formula & symmetry & case & method & remark & result \\
\hline
Mg2HgS3 & No. 43 & S vacancy, site 16b at 0.01 0.08 0.88, in the growth that favours it most & r2SCAN with HSE06 band edges & further charges may be stable & formation energy with Fermi level in mid gap 1.84 eV \\
Mg2Nb2Se7 & No. 12 & - & hybrid DFT (HSE06) & - & lowest optical phonon at the zone centre (negative if imaginary) -134.1 cm⁻¹ \\
Ta2S3 & No. 182 & - & DFT (r2SCAN) & may be too low, without LO-TO splitting & highest phonon frequency 420 cm-1 \\
C14H18N12NiO8 & No. 2 & - & r2SCAN+rVV10 & - & bulk modulus 16 GPa \\